DFT results

Q: What does r2SCAN give for cubic CNb<sub>3</sub>Zn<sub>3</sub> (Fd-3m)?
A: The distance to the convex hull is 0.0 meV/atom, the atomization energy per atom is 4.89 eV atom⁻¹, the N(E<sub>F</sub>) is 0.33 per eV per atom, the band-structure Sommerfeld coefficient γ<sub>band</sub> is 5.53 mJ/(mol K²) and the crystal density is 8.04 g/cm3.

Task: estimate the r2SCAN result for hexagonal Au<sub>2</sub>In<sub>3</sub>PtY<sub>3</sub> (P-62m).
Answer: distance to the convex hull 0.0 meV/atom, atomization energy per atom 4.53 eV atom⁻¹, N(E<sub>F</sub>) 0.42 per eV per atom, band-structure Sommerfeld coefficient γ<sub>band</sub> 8.91 mJ/(mol K²), crystal density 9.88 g/cm3 and E<sub>form</sub> (SOC) -0.979 eV atom⁻¹

Q: What does r2SCAN+rVV10 give for monoclinic Se<sub>7</sub>Sn<sub>5</sub> (C2/m)?
A: The distance to the convex hull is 28 meV/atom, the atomization energy per atom is 3.45 eV atom⁻¹, the N(E<sub>F</sub>) is 0.19 per eV per atom, the band-structure Sommerfeld coefficient γ<sub>band</sub> is 5.3 mJ/(mol K²), the crystal density is 5.94 g/cm3 and the E<sub>form</sub> (SOC) is -0.426 eV atom⁻¹.

Task: estimate the r2SCAN result for tetragonal IrLaOP (P4/nmm).
Answer: distance to the convex hull 0.0 meV/atom, atomization energy per atom 6.50 eV atom⁻¹, N(E<sub>F</sub>) 0.26 per eV per atom, band-structure Sommerfeld coefficient γ<sub>band</sub> 2.44 mJ/(mol K²), crystal density 9.04 g/cm3 and E<sub>form</sub> (SOC) -2.172 eV atom⁻¹

Q: What does r2SCAN+rVV10 give for monoclinic Cl<sub>8</sub>H<sub>2</sub>NaTc (C2/m)?
A: The distance to the convex hull is 34 meV/atom, the atomization energy per atom is 2.91 eV atom⁻¹, the N(E<sub>F</sub>) is 0.31 per eV per atom, the band-structure Sommerfeld coefficient γ<sub>band</sub> is 8.8 mJ/(mol K²) and the crystal density is 2.53 g/cm3.

Q: What does r2SCAN give for cubic Cu<sub>4</sub>F<sub>12</sub>Li<sub>3</sub> (Im-3)?
A: The distance to the convex hull is 37 meV/atom, the atomization energy per atom is 3.83 eV atom⁻¹, the N(E<sub>F</sub>) is 0.26 per eV per atom, the band-structure Sommerfeld coefficient γ<sub>band</sub> is 11.4 mJ/(mol K²) and the crystal density is 4.10 g/cm3.

Q: What does r2SCAN give for tetragonal Ni<sub>2</sub>Pt<sub>9</sub>Rh (P4/mmm)?
A: The distance to the convex hull is 11 meV/atom, the atomization energy per atom is 5.55 eV atom⁻¹, the N(E<sub>F</sub>) is 1.17 per eV per atom, the band-structure Sommerfeld coefficient γ<sub>band</sub> is 33.1 mJ/(mol K²), the crystal density is 18.82 g/cm3 and the E<sub>form</sub> (SOC) is -0.060 eV atom⁻¹.

Task: estimate the r2SCAN result for CoTi5N6 (C2/m).
Answer: distance to the convex hull 46 meV/atom, atomization energy per atom 6.35 eV atom⁻¹, N(E<sub>F</sub>) 0.35 per eV per atom, band-structure Sommerfeld coefficient γ<sub>band</sub> 10.0 mJ/(mol K²) and crystal density 5.61 g/cm3

Q: What does r2SCAN give for monoclinic Ge<sub>2</sub>RuSc<sub>2</sub> (C2/m)?
A: The distance to the convex hull is 40 meV/atom, the atomization energy per atom is 5.25 eV atom⁻¹, the N(E<sub>F</sub>) is 0.56 per eV per atom, the band-structure Sommerfeld coefficient γ<sub>band</sub> is 6.55 mJ/(mol K²) and the crystal density is 6.19 g/cm3.

Q: What does r2SCAN give for orthorhombic Mg<sub>2</sub>Pd<sub>8</sub>Sb (Immm)?
A: The distance to the convex hull is 55 meV/atom, the atomization energy per atom is 3.96 eV atom⁻¹, the N(E<sub>F</sub>) is 0.32 per eV per atom, the band-structure Sommerfeld coefficient γ<sub>band</sub> is 8.4 mJ/(mol K²), the crystal density is 9.48 g/cm3 and the E<sub>form</sub> (SOC) is -0.434 eV atom⁻¹.

Q: What does r2SCAN give for Sr2YPd9 (R-3m)?
A: The distance to the convex hull is 71 meV/atom, the atomization energy per atom is 4.30 eV atom⁻¹, the N(E<sub>F</sub>) is 0.55 per eV per atom, the band-structure Sommerfeld coefficient γ<sub>band</sub> is 15.5 mJ/(mol K²) and the crystal density is 8.95 g/cm3.

Q: What does r2SCAN+rVV10 give for monoclinic AsN<sub>2</sub>Se<sub>2</sub> (C2/m)?
A: The distance to the convex hull is 84 meV/atom, the atomization energy per atom is 3.61 eV atom⁻¹, the N(E<sub>F</sub>) is 0.38 per eV per atom, the band-structure Sommerfeld coefficient γ<sub>band</sub> is 4.45 mJ/(mol K²) and the crystal density is 3.87 g/cm3.